Calculated properties

formula; space group; system; theory; atomic volume [Å3/atom]
PtAg3Au4; Immm; -; r2SCAN; 17
Al5 P3 Sb2; No. 160; -1.5% biaxial strain parallel to (10-10); HISS+SOC; 23
NaScS2; R3m; -; AM05; 20
K8BaSe6; I-42m; -; r2SCAN+rVV10; 31